First-principles data

Pr2ScGaO6 (P21/c) | r2SCAN (remark: 4f moments left out) | total spin moment 0.00 μB/formula unit
Sc3FeO (Pm-3m) | HSE12 (remark: another spin order may be lower) | total spin moment 1.38 μB/formula unit
HgSe (Pa-3) | r²SCAN+rVV10 | total spin moment 0.00 μB/formula unit
Li2Cu2H (R-3m) | PBEsol | total spin moment 0.00 μB/formula unit